Simulation summary

r²SCAN predicts that Fe2CoCu [Fm-3m] has a density of 8.31 g/cm³, an energy above competing phases of 169 meV/atom, a cohesive energy of 4.44 eV/atom and a states at Fermi level of 0.49 per eV per atom.

HSE06 with spin–orbit coupling gives holes in Ag2InAlTe4 [I-4] a Seebeck coefficient at 900 K (doping 1e+18 per cm³) of 630 μV/K, a Seebeck coefficient at 900 K (doping 1e+19 per cm³) of 433 μV/K, a Seebeck coefficient at 900 K (doping 1e+20 per cm³) of 244 μV/K and a Seebeck coefficient at 900 K (doping 1e+21 per cm³) of 94 μV/K.

r²SCAN gives Bi2MgO4 [C2/m] a mean Bader basin volume (Bi) of 20.9 Å³, a mean Bader basin volume (Mg) of 4.9 Å³ and a mean Bader basin volume (O) of 14.6 Å³.

r²SCAN predicts that RbAlSi [P4/nmm] has an energy of formation of -0.12 eV/atom.

r²SCAN gives Zr2In5 [P4/mbm] a unscreened plasma energy of free electrons of 3.11 eV, a least unscreened plasma energy over polarisations of 1.96 eV, a lowest plasmon of 13.27 eV, a sunlight absorbed by an opaque piece of 42 %, a daylight through a 10 nm film of 22 % and a width of hyperbolic range of 0.00 eV.

r2SCAN+rVV10 with HSE06 band edges predicts that the PtSe2(0001)/CaSO4(001) interface (remark: this method failed a lab check: a barrier's change between two metals on one substrate) has an electron barrier of 4.52 eV and a hole barrier of 3.70 eV.

r2SCAN+rVV10 gives CdGa2SnAs4 [I-42m] (at 300 K) a cubic forces at classical thermal displacements percent of harmonic of 17, a four phonon percent of heat carrying phonons scattering of 13 and a tunnelling percent of conductivity of 1.

r²SCAN gives Pt3CuZn2 [P4/mmm] a mean Bader basin volume (Pt) of 17.8 Å³, a mean Bader basin volume (Cu) of 10.2 Å³ and a mean Bader basin volume (Zn) of 10.0 Å³.

r2SCAN+rVV10 predicts that CaF2(110) on a SrTiO3(110) substrate has a work of separation of 0.946 J/m², a shortest distance across of 2.24 Å and an interface dipole of -1.41 eV.

r2SCAN+U and HSE06 predicts that Sr4CoRe2O12 [R-3m] (remark: has imaginary modes) has an electronic permittivity of 4.67, a refractive index of 2.16, a birefringence of 0.027, a reflectance below the gap of 0.135, an electronic polarisability of 31.2 Å³ per formula unit and a highest polar longitudinal frequency of 863 cm-1.

GGA-PBEsol gives WRh [Pmma] (-1.2% biaxial strain in the (010) plane) (remark: without LO-TO splitting) a top optical phonon of 239 cm-1.

r²SCAN predicts that MnPd3In2 [P4/mmm] has an electrons per atom (filled shells, Mn 3d) of 5.4, a band centre from the Fermi level (filled shells, Mn 3d) of -3.19 eV, an electrons per atom (filled shells, Pd 4d) of 9.4, a band centre from the Fermi level (filled shells, Pd 4d) of -3.32 eV, an electrons per atom (filled shells, In 5s) of 1.0 and a band centre from the Fermi level (filled shells, In 5s) of -6.68 eV.

GGA-PBEsol predicts that PbSc2RuO6 [R3] (+2% biaxial strain in the (0001) plane, other dimensions held) has a lowest optical phonon at the zone centre (negative if imaginary) of 58.66 cm⁻¹.

r²SCAN gives LaNi2GaAs [P4/nmm] an absorption of a small sphere in water (400 to 700 nm) of 20 μm²/μm³ and an absorption of a small sphere in water (700 to 1350 nm) of 7.8 μm²/μm³.

Boltzmann equation in PET-MAD, on a structure that the potential relaxed and DFT didn't predicts that La2Sn2O7 (lanthanum stannate) [Fd-3m] (temperature: 300) has a share of the lattice thermal conductivity that is tunnelling between modes at 300 K by the Boltzmann equation in a learned potential of 7.72 %, a share of the heat-carrying phonons' scattering that is by four-phonon collisions at 300 K by the Boltzmann equation in a learned potential of 8.8 %, a free path beyond which half of the heat is carried at 300 K by the Boltzmann equation in a learned potential of 62.7 nm, a lattice thermal conductivity along a at 300 K by the Boltzmann equation in a learned potential of 5.97 W/(m K), a lattice thermal conductivity along b at 300 K by the Boltzmann equation in a learned potential of 5.97 W/(m K) and a lattice thermal conductivity along c at 300 K by the Boltzmann equation in a learned potential of 5.97 W/(m K).

r²SCAN predicts that Sc3O3(PO4) [R3m] has an electron mass (in the ab plane) of 3.6 m_e and an electron mass (along c) of 6.7 m_e.